At the r²SCAN level, SrPtV2O8 (P-3m1) shows a d<sub>NN</sub>(V–O) of 1.64 Å, a d<sub>NN</sub>(Pt–O) of 1.97 Å and a d<sub>NN</sub>(Sr–O) of 2.62 Å. According to r²SCAN, Au<sub>5</sub>CuLa<sub>6</sub> (#71) has a d<sub>NN</sub>(La–Au) of 3.19 Å and a d<sub>NN</sub>(La–Cu) of 3.23 Å. At the r²SCAN+rVV10 level, UY<sub>2</sub>Tl<sub>3</sub>Se<sub>6</sub> (#12) shows a d<sub>NN</sub>(Y–Se) of 2.87 Å, a d<sub>NN</sub>(U–Se) of 2.93 Å and a d<sub>NN</sub>(Tl–Se) of 3.27 Å. At the r²SCAN level, Hf6CoP2 (P-62m) shows a d<sub>NN</sub>(Hf–Co) of 2.52 Å and a d<sub>NN</sub>(Hf–P) of 2.79 Å. According to r²SCAN+rVV10, Mn<sub>2</sub>Cd<sub>3</sub>Te<sub>5</sub> (#119) has a d<sub>NN</sub>(Mn–Te) of 2.72 Å and a d<sub>NN</sub>(Cd–Te) of 2.81 Å. At the r²SCAN level, IrSrNa<sub>2</sub>O<sub>4</sub> (#119) shows a d<sub>NN</sub>(Ir–O) of 1.90 Å, a d<sub>NN</sub>(Na–O) of 2.25 Å and a d<sub>NN</sub>(Sr–O) of 2.65 Å. According to r²SCAN+rVV10, SnTl<sub>2</sub>TeO<sub>6</sub> (#163) has a d<sub>NN</sub>(Te–O) of 1.94 Å, a d<sub>NN</sub>(Sn–O) of 2.07 Å and a d<sub>NN</sub>(Tl–O) of 2.53 Å. At the r²SCAN level, Ga<sub>2</sub>Y<sub>4</sub>Si<sub>5</sub> (#10) shows a nearest-neighbour Ga–Ga distance of 2.38 Å, a nearest-neighbour Si–Si distance of 2.40 Å, a d<sub>NN</sub>(Ga–Si) of 2.41 Å and a d<sub>NN</sub>(Y–Si) of 2.92 Å. At the r²SCAN level, tetragonal U<sub>3</sub>Si shows a nearest-neighbour U–U distance of 2.83 Å and a d<sub>NN</sub>(U–Si) of 2.99 Å. According to r²SCAN, CrTlLiO<sub>4</sub> (#173) has a d<sub>NN</sub>(Cr–O) of 1.64 Å, a d<sub>NN</sub>(Li–O) of 1.92 Å and a d<sub>NN</sub>(Tl–O) of 2.75 Å. According to r²SCAN, Au<sub>4</sub>MgBa<sub>8</sub> (#12) has a nearest-neighbour Au–Au distance of 3.20 Å, a d<sub>NN</sub>(Ba–Au) of 3.25 Å and a d<sub>NN</sub>(Ba–Mg) of 3.89 Å. At the r²SCAN+rVV10 level, HgC<sub>2</sub>NH<sub>8</sub>Br<sub>3</sub> (#11) shows a d<sub>NN</sub>(N–H) of 1.03 Å, a d<sub>NN</sub>(H–C) of 1.09 Å, a d<sub>NN</sub>(H–Br) of 2.39 Å and a d<sub>NN</sub>(Hg–Br) of 2.49 Å. According to r²SCAN+rVV10, AlPS<sub>4</sub> (#23) has a d<sub>NN</sub>(P–S) of 2.06 Å and a d<sub>NN</sub>(Al–S) of 2.26 Å. According to r²SCAN+rVV10, C<sub>16</sub>H<sub>12</sub>BrNO (#2) has a d<sub>NN</sub>(H–N) of 1.04 Å, a d<sub>NN</sub>(C–H) of 1.08 Å, a d<sub>NN</sub>(C–O) of 1.25 Å, a nearest-neighbour C–C distance of 1.36 Å and a d<sub>NN</sub>(C–Br) of 1.90 Å. At the r²SCAN+rVV10 level, BiSCl (#62) shows a d<sub>NN</sub>(Bi–S) of 2.67 Å and a d<sub>NN</sub>(Bi–Cl) of 2.90 Å. At the r²SCAN level, MgBa<sub>4</sub> (#67) shows a d<sub>NN</sub>(Ba–Mg) of 3.64 Å. According to r²SCAN, RuCo<sub>3</sub>Sc<sub>4</sub> (#123) has a d<sub>NN</sub>(Sc–Co) of 2.70 Å and a d<sub>NN</sub>(Sc–Ru) of 2.74 Å. According to r²SCAN, Sn<sub>3</sub>In<sub>12</sub>Mg (#123) has a nearest-neighbour In–In distance of 3.21 Å, a d<sub>NN</sub>(In–Sn) of 3.21 Å and a d<sub>NN</sub>(Mg–In) of 3.21 Å. At the r²SCAN level, LuLaO<sub>3</sub> (#167) shows a d<sub>NN</sub>(Lu–O) of 2.20 Å and a d<sub>NN</sub>(La–O) of 2.33 Å. According to r²SCAN, TaTiLa<sub>2</sub>N<sub>5</sub> (#36) has a d<sub>NN</sub>(Ti–N) of 1.87 Å, a d<sub>NN</sub>(Ta–N) of 1.96 Å and a d<sub>NN</sub>(La–N) of 2.41 Å. At the r²SCAN level, Au<sub>4</sub>Cu<sub>4</sub>Pt (#139) shows a d<sub>NN</sub>(Cu–Au) of 2.66 Å and a d<sub>NN</sub>(Pt–Cu) of 2.70 Å. At the r²SCAN+rVV10 level, ordered Hg<sub>0.4</sub>Cd<sub>0.4</sub>Zn<sub>0.2</sub>Se (#119) shows a d<sub>NN</sub>(Zn–Se) of 2.48 Å, a d<sub>NN</sub>(Cd–Se) of 2.63 Å and a d<sub>NN</sub>(Hg–Se) of 2.65 Å. At the r²SCAN level, Al<sub>2</sub>Pd<sub>8</sub>S (#12) shows a d<sub>NN</sub>(Pd–S) of 2.38 Å and a d<sub>NN</sub>(Pd–Al) of 2.44 Å. According to r²SCAN, Ti<sub>6</sub>OS<sub>2</sub> (#12) has a d<sub>NN</sub>(Ti–O) of 2.07 Å and a d<sub>NN</sub>(Ti–S) of 2.45 Å. According to r²SCAN+rVV10, HgCs<sub>2</sub>H<sub>2</sub>Br<sub>6</sub> (#12) has a d<sub>NN</sub>(H–Br) of 1.45 Å, a d<sub>NN</sub>(Hg–Br) of 2.71 Å and a d<sub>NN</sub>(Cs–Br) of 3.74 Å. At the r²SCAN+rVV10 level, In<sub>2</sub>BaSe<sub>2</sub>S<sub>2</sub> (#66) shows a d<sub>NN</sub>(In–S) of 2.45 Å, a d<sub>NN</sub>(In–Se) of 2.60 Å and a d<sub>NN</sub>(Ba–S) of 3.28 Å. According to r²SCAN, In<sub>2</sub>ZrMg (#65) has a d<sub>NN</sub>(Mg–In) of 3.14 Å and a d<sub>NN</sub>(Zr–In) of 3.14 Å. At the r²SCAN level, AlPt<sub>2</sub>Ca<sub>2</sub> (#71) shows a d<sub>NN</sub>(Pt–Al) of 2.52 Å and a d<sub>NN</sub>(Ca–Pt) of 3.06 Å. At the r²SCAN+rVV10 level, UYbPo<sub>4</sub> (#44) shows a nearest-neighbour Po–Po distance of 3.12 Å, a d<sub>NN</sub>(Yb–Po) of 3.13 Å and a d<sub>NN</sub>(U–Po) of 3.16 Å. According to r²SCAN+U+rVV10, Sn<sub>2</sub>MnRbI<sub>8</sub> (#2) has a d<sub>NN</sub>(Mn–I) of 2.79 Å, a d<sub>NN</sub>(Sn–I) of 2.91 Å and a d<sub>NN</sub>(Rb–I) of 3.64 Å. According to r²SCAN, Sc<sub>3</sub>YEr<sub>2</sub>Tb<sub>6</sub> (#12) has a d<sub>NN</sub>(Tb–Sc) of 3.41 Å, a nearest-neighbour Er–Er distance of 3.51 Å and a d<sub>NN</sub>(Er–Y) of 3.51 Å. According to r²SCAN+rVV10, NpAuBaTe<sub>3</sub> (#63) has a d<sub>NN</sub>(Au–Te) of 2.77 Å, a d<sub>NN</sub>(Np–Te) of 3.12 Å and a d<sub>NN</sub>(Ba–Te) of 3.47 Å.